formula, space group, method, remark, formation energy [eV/atom]
RbKSnO3 (rubidium potassium tin oxide), C2/c, r²SCAN, -, -1.77
VSiSb, P4/nmm, LDA, doubtful: it includes the strain energy of another functional's geometry, -0.37
HRhS2, Pmn21, LDA, doubtful: it includes the strain energy of another functional's geometry, -0.49
Fr2AgNiF6 (francium silver nickel fluoride), I4/mmm, r2SCAN+U, -, -2.29
Y2ScAg, Imm2, r²SCAN, -, -0.10
C10H12Cl2CuN4O2, P-1, r2SCAN+rVV10, -, -0.21
intermetallic La3Pd7Ag2, R-3m, r²SCAN, -, -0.67
Rb2PdO2 (rubidium palladium oxide), Cmc21, HSE, -, -0.97